DFT results

Formula	Space group	Method	Remark	Result
As2Se6S	C2/m, monoclinic	r2SCAN+D4	-	net moment per formula unit 0.00 μB
La3SbAs2	P-3m1	r2SCAN+rVV10	-	magnetic moment 0.00 μB per formula unit
Sc4AsSe4	I4/m	r²SCAN	-	magnetic moment 0.00 μB/formula unit
Sn2Mg6NH	Fm-3m, cubic	r²SCAN	-	net moment 0.00 μB per formula unit
IrCa3O	Pm-3m, cubic	r²SCAN	-	magnetic moment per formula unit 0.00 μB
KInF3	P21/c	r2SCAN+rVV10	-	total spin moment 0.00 μB/formula unit
CsAg3S2	C2/m	r²SCAN	-	net moment 0.00 μB/formula unit
PtLi2P	P3m1, trigonal	r²SCAN	-	magnetic moment per formula unit 0.00 μB
Ni3Ir5Co	P31m, trigonal	PBEsol+SOC	another spin order may be lower	net moment per formula unit 2.18 μB
NiBe2	I4/mmm	PBE	-	magnetic moment per formula unit 0.00 μB
Cu3YO6	C2/m, monoclinic	r²SCAN	-	total magnetic moment 0.00 μB/formula unit
FeWBaP2	I-4m2, tetragonal	PBEsol	another spin order may be lower	total magnetic moment per formula unit 2.13 μB
IrTeI	F-43m, cubic	r2SCAN+D3	-	total spin moment 0.00 μB/formula unit
PdTa4Hf2	I4/mmm, tetragonal	r²SCAN	-	magnetic moment 0.00 μB per formula unit
Se18Br2	C2, monoclinic	r2SCAN+rVV10	-	total magnetic moment 0.00 μB per formula unit
Cd2HgGd	Cmcm, orthorhombic	r²SCAN	-	total magnetic moment 0.00 μB/formula unit